Within r2SCAN, Mo8Nb2Hf in C2/m, #12 is found to have a PDOS(E_F) of hafnium 5d orbitals per eV per atom of Hf of 0.37, a PDOS(E_F) of niobium 4d orbitals per eV per atom of Nb of 0.42 and a PDOS(E_F) of molybdenum 4d orbitals per eV per atom of Mo of 0.40.

Within r2SCAN+U, Mo2FeRbO8 in P-3, #147 is found to have a K/G of 0.81, a longitudinal sound velocity v_L of 3.25 km s⁻¹, a speed of sound (transverse waves) of 2.22 km s⁻¹, an average sound velocity of 2.41 km s⁻¹, a T_Debye of 279 K and a minimum lattice contribution to the thermal conductivity of 0.64 W m-1 K-1.

Within r2SCAN+rVV10, MnNaFr2As2 in Ibam, #72 is found to have an electric field gradient V_zz at Fr of -10.1 ×10²¹ V/m², an asymmetry parameter of the electric field gradient at Fr of 0.46, an electric field gradient V_zz at Na of 1.32 ×10²¹ V/m², an asymmetry parameter of the electric field gradient at Na of 0.64, a Na quadrupolar coupling constant C_Q (absolute value) of 3.32 MHz and a highest Na NQR frequency of 1.77 MHz.

Within r2SCAN, Ag3LaF6 in P2_1/c, #14 is found to have a F 2p electron count per atom (filled states) of 5.6 and a centre of gravity of the occupied F 2p states with respect to the top of the valence band of -3.29 eV.

Within rVV10, ZrRuBr6 in P31m is found to have a second-order elastic constant C33 of 62.81 GPa, a second-order elastic constant C44 of 6.59 GPa and a polycrystalline Poisson's ratio ν (Hill average) of 0.272.

Within PET-OMat-S (machine-learned potential), Ag4BaAs2 in R-3m, #166 is found to have a formation energy of -0.33 eV atom⁻¹.

BiLa3O in Pm-3m, #221 was studied in r2SCAN+rVV10, where its real part of the dielectric function at 633 nm equals -1.8 and its imaginary part of the dielectric function at 633 nm equals 7.0.

Ca3SSe2 in P-3m1, #164 (at a pressure of 1 GPa) was studied in DD-RSH-CAM, where its calculated band-gap energy equals 3.56 eV.